Computed values

formula & theory & r2SCAN electron mean free path at 300 K [nm] \\
\hline
V-phase Sc$_2$AlSi$_2$ & phonons alone in r2SCAN, at 300 K & 9.0 \\